{"compound": "TmPt2Si", "space_group": "Pnma", "method": "r2SCAN", "states at the Fermi level per eV per atom of its element (Tm 5d)": 0.44, "states at the Fermi level per eV per atom of its element (Pt 5d)": 0.16, "states at the Fermi level per eV per atom of its element (Si 3p)": 0.25}
{"compound": "LaPdAl", "space_group": "#57", "method": "r2SCAN", "formation energy [eV per atom]": -0.8}
{"compound": "Fe2Co3Ge", "space_group": "#164", "system": "-1% uniaxial deformation along [0001]", "method": "HSE06", "volume [Å³ per atom]": 12}
{"compound": "Au4Cu", "space_group": "#139", "system": "indium dopant on a gold site (next to 8 Au and 4 Cu), 1 of 20 replaced", "method": "r²SCAN+SOC", "remark": "doubtful: the k-mesh, or the interpolation on it, may be too coarse", "density of states within about 0.4 eV of the Fermi level [states/eV per atom]": 0.279}
{"compound": "beta-SrCN2", "space_group": "R-3m", "system": "interstitial H, in the growth that favours it most", "method": "r²SCAN with HSE06 band edges", "formation energy with Fermi level in mid gap [eV]": 1.80}
{"compound": "sigma-phase Ta2Al", "system": "temp. 300 K", "method": "r2SCAN", "remark": "metallic, and in good metals electrons carry most of the heat; the lattice part leaves out scattering by electrons, so may be too high", "lattice thermal conductivity (a) [W/(m K)]": 16, "lattice thermal conductivity (b) [W/(m K)]": 16, "lattice thermal conductivity (c) [W/(m K)]": 33, "measured": "thermal conductivity 11.1 W/(m K)"}
{"compound": "Na3GaB4O9", "space_group": "#11", "method": "r2SCAN", "highest phonon frequency [cm-1]": 1452, "highest longitudinal phonon frequency at gamma [cm-1]": 1452, "mean phonon frequency [cm-1]": 549, "Debye temperature of the mean phonon frequency [K]": 1054, "widest phonon gap [cm-1]": 77, "zero point energy [meV/atom]": 102.2}
{"compound": "FeCoNi2", "space_group": "#139", "system": "-1.2% (001) biaxial strain", "method": "r2SCAN", "strain normal to the (001) plane [%]": 1.107}
{"compound": "Ca5Ta4O15", "space_group": "#165", "method": "r²SCAN with spin–orbit coupling", "valence spin splitting [meV]": 0.00, "valence spin splitting coefficient α [eV Å]": 0.00, "conduction spin splitting [meV]": 0.00, "conduction spin splitting coefficient α [eV Å]": 0.00}
{"compound": "alpha-Hf2O(PO4)2", "space_group": "C2/m", "method": "HSE06", "lattice thermal conductivity along a at 300 K by the Boltzmann equation in HSE06 [W/(m K)]": 4.89, "lattice thermal conductivity along b at 300 K by the Boltzmann equation in HSE06 [W/(m K)]": 10.20, "lattice thermal conductivity along c at 300 K by the Boltzmann equation in HSE06 [W/(m K)]": 3.48, "free path beyond which half of the heat is carried at 300 K by the Boltzmann equation in HSE06 [nm]": 45.4, "mean lattice thermal conductivity with one isotope of each element at 300 K by the Boltzmann equation in HSE06 [W/(m K)]": 6.72, "share of the heat-carrying phonons' scattering that is by four-phonon collisions at 300 K by the Boltzmann equation in HSE06 [%]": 13.1}
{"compound": "Cs2Mg3GeAs4", "space_group": "#21", "method": "r²SCAN+rVV10", "calculated band gap [eV]": 1.0}
{"compound": "LaCo2PaO6", "space_group": "#148", "method": "r²SCAN+U", "formation energy [eV per atom]": -2.8}
{"compound": "LuN(100) [Fm-3m]/GaAs(110) [F-43m] junction", "method": "r²SCAN+rVV10 with HSE06 band edges", "valence offset (film less substrate) [eV]": 0.721, "conduction offset (film less substrate) [eV]": 0.479}
{"compound": "CaMnFeC2", "space_group": "I-4m2", "method": "r2SCAN", "mean interband ε2 from 800 to 2500 nm": 19}
{"compound": "Ba3YNb2O9", "space_group": "#164", "system": "neutral niobium vacancy, 30-atom supercell, elemental reference states", "method": "r2SCAN", "formation energy [eV]": 13.1}
{"compound": "ScZrN", "space_group": "#187", "method": "r2SCAN", "resistivity at 300 K of a square wire 8 nm wide in r2SCAN, with any correction for spin-orbit coupling [μΩ cm]": 64.1, "Drude lifetime of the electrons at 300 K in r2SCAN, with any correction for spin-orbit coupling [fs]": 21.7, "phonon-limited resistivity at 77 K by Ziman's formula in r2SCAN, with any correction for spin-orbit coupling [μΩ cm]": 7.91, "plasma energy in r2SCAN, with any correction for spin-orbit coupling [eV]": 2.16, "rise of the phonon-limited resistivity with temperature at 300 K [% per K]": 0.378, "ratio of the highest to the lowest resistivity by direction in r2SCAN, with any correction for spin-orbit coupling": 3.79}